DFT results

| crystal | space group | functional | Bader partial charge averaged over Ni sites [e] | Bader partial charge averaged over In sites [e] | Bader partial charge averaged over Pa sites [e] | Bader partial charge averaged over S sites [e] |
|---|---|---|---|---|---|---|
| NiInPaS3 | #63 | r2SCAN meta-GGA | 0.27 | 0.73 | 2.18 | -1.06 |